crystal & space group & method & cell volume V [Å³] & number of formula units Z \\
\hline
Y6Pd2Ag & Immm & DFT (r2SCAN) & 946.4 & 4 \\